We ran GGA-PBE on AgMgPt7 in P312 and found that its net moment per formula unit is 0.00 μB.

When O4SrW in P6422 is calculated with GGA-PBE, the net moment per formula unit is 0.00 μB.

When CoCs3NiO5 in P21/m is calculated with r²SCAN (remark: the magnetic order is undecided), the net moment per formula unit is 1.0 μB.

When Ag7PdF4 in P2/m is calculated with r²SCAN, the net moment per formula unit is 0.00 μB.

We ran GGA-PBE on Mn2CoGaN in P4/mmm (remark: another spin order may be lower) and found that its net moment per formula unit is 2.87 μB.

When Zr6CN2 in P-31m is calculated with r²SCAN, the net moment per formula unit is 2.08 μB.

When CrCuFe2S5 in P21/m is calculated with r²SCAN, the net moment per formula unit is 0.00 μB.

We ran r²SCAN on Ba5In5O12 in P-1 and found that its net moment per formula unit is 0.00 μB.

When Ga4InSb5 in R3m is calculated with r2SCAN+rVV10, the net moment per formula unit is 0.00 μB.

When Sr6P3N in R-3c is calculated with r²SCAN, the net moment per formula unit is 0.00 μB.

We ran r²SCAN on EuLu3Al4 in I4/mmm and found that its net moment per formula unit is 0.00 μB.

When BaFMnSb in P4/nmm is calculated with r²SCAN, the net moment per formula unit is 0.00 μB.

When In2N4W in Pmma is calculated with r²SCAN, the net moment per formula unit is 0.00 μB.

When CTl2Y6 in Fm-3m is calculated with r²SCAN (remark: the magnetic order is undecided), the net moment per formula unit is 1.13 μB.

We ran PBE+U on NbO6SbV in P-1 (remark: another spin order may be lower) and found that its net moment per formula unit is 1.00 μB.

When CdCo2F8Zn in Cmmm is calculated with r2SCAN+U, the net moment per formula unit is 0.00 μB.